DFT results

formula; space group; functional; result
Y3ThMn4Si4; P4mm; r²SCAN; unit cell volume (12 atoms) 236.4 Å³
MgLa2; I4/mmm; GGA-PBEsol; unit cell volume (Z = 2) 188.0 Å³